Mg2O(SO4) (No. 62) / r2SCAN+U+rVV10 / density: 3.01 g/cm³
a-ZnO–Ga2O3–WO3 (66.7 mol% ZnO, 11.1 mol% Ga2O3, 22.2 mol% WO3) / r2SCAN+rVV10 (remark: a learned potential made the glass) / density: 6.00 g/cm³
amorphous As23Ge14Te51Se12 / a learned potential / density: 5.082 g/cm³ / number density: 30.014 atoms/nm³ / mean coordination: 2.595
Cr2GeS4 (No. 227) / DFT (r2SCAN) / density: 3.73 g/cm³